Simulation summary

At the r²SCAN+U level, MnNiO3 in Pnma shows a ρ_calc of 5.88 g/cm3 and an energy relative to the most stable decomposition products of 166 meV atom⁻¹.
According to r²SCAN+U, TlZnCrF6 in P312 has a net magnetization of 0.3 μB per atom.
At the GW (G0W0@r²SCAN) level, ScInS3 in Cmc21 shows a calculated direct band gap of 3.28 eV, a Z(VBM) of 0.76, a Z(CBM) of 0.76, a calculated energy gap including spin-orbit interaction of 3.17 eV and a calculated lowest direct bandgap including spin-orbit interaction of 3.28 eV.
At the r²SCAN+SOC level, AuGe2S2 in C2/m (remark: The undoped crystal's own electrons and holes change the coefficient by 10 μV/K or more up to 10²¹ per cm³ at 300 K, up to 10²¹ at 600 K and up to 10²¹ at 900 K, and the second set's often at heavier doping and lower temperature too. Those values hang on the overlap, and on giving electrons and holes the same relaxation time. r2SCAN can close a real gap. HSE06 gives these bands no gap) shows an intrinsic electrical conductivity in the most conductive direction divided by the relaxation time at 300 K of 230 ×10¹⁸ per Ω m s, an intrinsic electrical conductivity in the most conductive direction divided by the relaxation time at 600 K of 230 ×10¹⁸ per Ω m s, an intrinsic electrical conductivity in the most conductive direction divided by the relaxation time at 900 K of 230 ×10¹⁸ per Ω m s, a σ/τ (no doping, second principal direction, T = 300 K) of 86 ×10¹⁸ per Ω m s, a σ/τ (no doping, second principal direction, T = 600 K) of 83 ×10¹⁸ per Ω m s and a σ/τ (no doping, second principal direction, T = 900 K) of 81 ×10¹⁸ per Ω m s.
At the DFT-r2SCAN level, SnGa3Zn4Ba2 in P-4m2 shows an unscreened free-carrier plasma energy ħω_p of 4.95 eV, a lowest unscreened intraband plasma energy over electric-field directions of 3.70 eV, a first (lowest) plasmon energy of 11.35 eV, a plasmonic FOM (−Re ε/Im ε) at 633 nm of 0.02, a solar absorptance of an opaque sample of 39 % and a visible transmittance T_vis at a film thickness of 10 nm of 24 %.
According to DFT-PBEsol, Ga2AlNi3Gd3 in Amm2 has a volume per atom of 18 A^3/atom.
According to r²SCAN+rVV10, BiPtBaSb in Cmcm has an ε1 at 633 nm of 2.0 and an imaginary part of the dielectric function at 633 nm of 17.
At the r²SCAN+SOC level, p-type carriers in Ir2CaB2 in Fddd (remark: The undoped crystal's own electrons and holes change the coefficient by 10 μV/K or more up to 10²¹ per cm³ at 300 K, up to 10²¹ at 600 K and up to 10²¹ at 900 K, and the second set's often at heavier doping and lower temperature too. Those values hang on the overlap, and on giving electrons and holes the same relaxation time. r2SCAN can close a real gap. HSE06 gives these bands no gap) shows a peak τ-scaled power factor σS²/τ at 300 K of 3.5 ×10¹⁰ W/(m K² s), a peak τ-scaled power factor σS²/τ at 600 K of 11 ×10¹⁰ W/(m K² s) and a peak τ-scaled power factor σS²/τ at 900 K of 19 ×10¹⁰ W/(m K² s).